Simulation summary

Crystal & Theory & Remark & Result \\
\hline
Sc$_{3}$Si$_{5}$/Si(111), with S segregated at the interface & r2SCAN with HSE06 band edges & this method failed its lab check & Schottky barrier to the conduction band 0.22 eV; Schottky barrier to the valence band 0.90 eV \\
Fe$_{45}$B$_{26}$Co$_{18}$Nb$_{11}$ glass & r2SCAN & a learned potential made the glass & density 7.61 g cm⁻³ \\